Calculated properties

When monoclinic PrTm$_3$S$_6$ (space group #11) is calculated with r2SCAN shifted to the HSE06 gap (remark: 4f levels left out), the calculated absorption onset energy minus bandgap is 0.69 eV, the photon energy at which the direct absorption coefficient reaches 10 μm⁻¹ is 3.89 eV, the α$_{dir}$(589 nm) is 0.055 per μm and the maximum theoretical PV efficiency for a 0.5-micrometer-thick absorber (direct absorption only) is 10.2 %.

When BSeF (space group P3m1) (at 600 K) is calculated with r2SCAN+rVV10, the lattice contribution to the thermal conductivity is 6.0 W/(m K), the isotopically pure κ$_{ph}$ is 6.0 W/(m K), the lattice thermal conductivity at a crystallite size of 100 nm is 3.8 W/(m K), the lattice component of thermal diffusivity is 2.5 mm²/s, the heat capacity at constant volume (C$_v$) is 2.36 MJ/(m³ K) and the specific-heat-weighted anharmonic phonon linewidth in percent of frequency is 7.2.

We ran HSE06 on monoclinic Yb$_2$CoRhO$_6$ (space group #12) and found that its calculated smallest direct band-gap energy E$_g$,dir is 2.48 eV.

We ran r2SCAN+rVV10 with HSE06 band edges on interstitial H in tetragonal ordered In$_{0.75}$Al$_{0.25}$Sb (space group #121) and found that its charge-state transition level (+1/−1) referenced to the VBM is 0.38 eV and its charge-state transition level (+1/−1) under the CBM is 0.45 eV.